First-principles data

ordered NbS0.75Se1.25 [P3m1, no. 156], uniaxially strained by +2.4% along [1-100] by rVV10 -> calculated bandgap energy 0.00 eV
potassium chromite [P6_3/mmc, no. 194] by r2SCAN+U -> C11 258 GPa, C12 75.3 GPa, C13 59.0 GPa, C33 250 GPa, C44 60.3 GPa